{"compound": "BP grown in a hydrogen ambient (10^−1 bar, 1100 °C, anion share 0.5) with Be at a doping level of 10^19.6 cm⁻³ and given a post-growth anneal at 700 °C", "method": "Our DFT code (r2SCAN)", "remark": "in holes, at the solubility limit", "doping limit in cm⁻³ (log10)": 19.13}
{"compound": "900 °C-grown Ge with 10^20.44/cm³ Ga doping and 10^20/cm³ Sn co-doping", "method": "Our DFT code (r2SCAN)", "remark": "in holes, at the solubility limit", "doping limit in cm⁻³ (log10)": 20.94}
{"compound": "GaSb grown in a hydrogen ambient (10^−1 bar, 700 °C, anion share 0.7) with Zn at a doping level of 10^19.95 cm⁻³ and given a post-growth anneal at 400 °C", "method": "VASP (PBEsol with hybrid band edges)", "remark": "in holes, at the solubility limit", "doping limit in cm⁻³ (log10)": 20.40}
{"compound": "4H-SiC crystal grown in hydrogen (10^−1 bar, 1550 °C, anion share 1) with Mg incorporated at 10^16.7 cm⁻³", "method": "VASP (PBEsol)", "remark": "hydrogen from H2 or its compound with the anion, whichever gives it the lower chemical potential; in holes, at the solubility limit", "doping limit in cm⁻³ (log10)": 14.98}
{"compound": "BAs, doped with 10^18.78 cm⁻³ Be, grown at 900 °C with anion share 0.5 and 10^−1 bar of hydrogen, annealed at 700 °C", "method": "VASP (PBEsol with hybrid band edges)", "remark": "in holes, at the solubility limit", "doping limit in cm⁻³ (log10)": 19.22}